Simulation summary

Formula & Space group & Theory & Result \\
\hline
tetragonal MgCaSrBa & P4mm & r2SCAN & bulk modulus B$_0$ 15 GPa \\
rhombohedral HgAu$_4$P$_{10}$ & R3m & r2SCAN & ε$_2$ at 3 eV excluding the intraband (Drude) term 13; ε$_2$ at 5 eV excluding the intraband (Drude) term 11 \\